With r2SCAN, we obtain for La₅AgGa₄ (space group P4/mmm) a volume-normalized absorption cross section of a small nanosphere in water (400–700 nm) of 18 μm²/μm³ and a volume-normalized absorption cross section of a small nanosphere in water (700–1350 nm) of 3.8 μm²/μm³.
With r2SCAN with HSE06 band edges, we obtain for a hydrogen interstitial defect (Hᵢ) in Y₃CuGeSe₇ (space group P6₃) (growth conditions most conducive to defect formation) a charge-state +1 formation energy (E_F at the VB maximum) of 0.90 eV, a charge-state 0 formation energy (E_F at the VB maximum) of 2.52 eV and a charge-state -1 formation energy (E_F at the VB maximum) of 3.09 eV.
Calculations on PuP₂O₇ (space group Pa-3) with r2SCAN+U yield an E_f of -2.8 eV/atom.
With r2SCAN with HSE06 band edges, we obtain for interstitial H in La(CN2)Cl (space group P21/m) an ε(+1/-1) − E_v of 2.98 eV and an E_c − ε(+1/-1) of 1.68 eV.
With r2SCAN, we obtain for BaSrPd₄Ge₂ (space group P-6m2) a number of 5p electrons per barium atom in filled states of 6.0, an occupied Ba 5p band center relative to the Fermi level of -13.89 eV, a number of 4d electrons per palladium atom in filled states of 9.4, an occupied Pd 4d band center relative to the Fermi level of -3.20 eV, a number of 4s electrons per germanium atom in filled states of 1.5 and an occupied Ge 4s band center relative to the Fermi level of -8.93 eV.
Calculations on substitutional fluorine on the oxygen site (F_O) in orthorhombic Al₂Mo₃O₁₂ (on the 8d position, fractional coordinates 0.24, 0.18, 0.49) with r2SCAN with HSE06 band edges (remark: further charges may be stable) yield a number of singly occupied orbitals in the +1 charge state of 0.00 and a number of singly occupied orbitals in the 0 charge state of 1.
Calculations on C₁₄H₁₁FN₂O₃ (space group Cc) with r2SCAN yield a band gap E_g neglecting spin-orbit coupling (r2SCAN) of 1.90 eV.
With HSE06+SOC, we obtain for negative charge carriers (e⁻) in AgAl₅Te₈ (space group P-42m) a peak relaxation-time-normalized power factor at room temperature of 13 ×10¹⁰ W/(m K² s), a peak relaxation-time-normalized power factor at 600 K of 41 ×10¹⁰ W/(m K² s) and a peak relaxation-time-normalized power factor at 900 K of 74 ×10¹⁰ W/(m K² s).
Calculations on Cd₂PAt (space group I-42d) with r2SCAN+rVV10 yield an electric field gradient (EFG) V_zz at cadmium nuclei of -25.7 ×10²¹ V/m², an EFG asymmetry parameter η at the Cd site of 0.33, an electric field gradient (EFG) V_zz at phosphorus nuclei of 0.72 ×10²¹ V/m², an EFG asymmetry parameter η at the P site of 0.00, an electric field gradient (EFG) V_zz at astatine nuclei of -15.9 ×10²¹ V/m² and an EFG asymmetry parameter η at the At site of 0.00.
With r2SCAN, we obtain for SrIrSb (space group Pnma) a number of 5d electrons per iridium atom in filled states of 8.4, an occupied Ir 5d band center relative to the Fermi level of -2.17 eV, a number of 5s electrons per antimony atom in filled states of 1.7, an occupied Sb 5s band center relative to the Fermi level of -9.98 eV, a number of 5p electrons per antimony atom in filled states of 3.7 and an occupied Sb 5p band center relative to the Fermi level of -3.50 eV.
With r2SCAN, we obtain for Ba₂HgSOBr₂ (space group Cm) (remark: doubtful: the cell and its end members may not have kept one structure) a mixing energy relative to Ba₂HgO₂Br₂ and Ba₂HgS₂Br₂ in the C2/m structure of 40.51 meV atom⁻¹.
With r2SCAN+rVV10, we obtain for HfCuBi (space group I4/mmm) a number of 5d electrons per hafnium atom in filled states of 3.2, an occupied Hf 5d band center relative to the Fermi level of -2.26 eV, a number of 3d electrons per copper atom in filled states of 9.7, an occupied Cu 3d band center relative to the Fermi level of -3.55 eV, a number of 6s electrons per bismuth atom in filled states of 1.8 and an occupied Bi 6s band center relative to the Fermi level of -11.04 eV.